{"formula": "LuOI (lutetium oxide iodide)", "sg": "P4/nmm, No. 129", "case": "at 300 K", "xc": "r2SCAN+rVV10", "median speed (heat carriers along the best direction) [km/s]": 2.0, "median lifetime (heat carriers along the best direction) [ps]": 3.8}
{"formula": "SbSBr (antimony sulfide bromide)", "sg": "Pnma, No. 62", "case": "at 300 K", "xc": "r2SCAN+rVV10", "median speed (heat carriers along the best direction) [km/s]": 1.5, "median lifetime (heat carriers along the best direction) [ps]": 5.1}
{"formula": "CoMn₂Ti₂S₈", "sg": "C2/m, No. 12", "case": "at 600 K", "xc": "r2SCAN meta-GGA", "median speed (heat carriers along the worst direction) [km/s]": 2.1, "median lifetime (heat carriers along the worst direction) [ps]": 3.2}
{"formula": "CeSe2S", "sg": "P21/m", "case": "at 300 K", "xc": "r2SCAN+rVV10", "median speed (heat carriers along the best direction) [km/s]": 1.3, "median lifetime (heat carriers along the best direction) [ps]": 9.7}
{"formula": "MnTa₂S₆", "sg": "C2/m, No. 12", "case": "at 300 K", "xc": "r2SCAN+rVV10", "median speed (heat carriers along the worst direction) [km/s]": 1.2, "median lifetime (heat carriers along the worst direction) [ps]": 79}
{"formula": "AgMn3O8", "sg": "C2/m", "case": "at 300 K", "xc": "r2SCAN+U", "median speed (heat carriers along the best direction) [km/s]": 2.1, "median lifetime (heat carriers along the best direction) [ps]": 4.3}
{"formula": "RbHoO₂", "sg": "R-3m, No. 166", "case": "at 600 K", "xc": "r2SCAN meta-GGA", "median speed (heat carriers along the worst direction) [km/s]": 1.7, "median lifetime (heat carriers along the worst direction) [ps]": 5.2}
{"formula": "BiSbTe₂S", "sg": "R3m, No. 160", "case": "at 300 K", "xc": "r2SCAN+rVV10", "median speed (heat carriers along the worst direction) [km/s]": 1.0, "median lifetime (heat carriers along the worst direction) [ps]": 64}